First-principles data

formula	symmetry	theory	result
zinc-blende ZnSe	-	LDA	volume of the unit cell (Z = 4) 172.3 Å³
monoclinic Ba₂YAg₅S₆	C2/m, monoclinic	GGA-PBEsol	unit cell volume 619.3 Å³; number of atoms in the cell 28
rhombohedral AgYTe₂	R3m, rhombohedral	vdW-DF-C09	unit cell volume (hexagonal axes) 401.8 Å³; number of formula units Z 3
monoclinic Ni₃S₂ (nickel subsulfide)	P2₁/m, monoclinic	r²SCAN	cell volume (Z = 2) 142.6 Å³; volume per atom 14.26 Å³
Cu3In2Ga	P6/mmm	r²SCAN	unit cell volume 104.3 Å³; number of atoms in the cell 6
rhombohedral TmNi₃In₂	R3m, rhombohedral	r²SCAN	unit cell volume (hexagonal axes) 288.2 Å³; number of atoms in the cell 18
trigonal AgTlSnCl₆	P312, trigonal	SevenNet-l3i5 (machine-learned potential)	unit cell volume 285.6 Å³; number of formula units Z 1
hexagonal antiperovskite Ba₃BiN	-	r2SCAN+rVV10	unit-cell volume (10 atoms) 335.0 Å³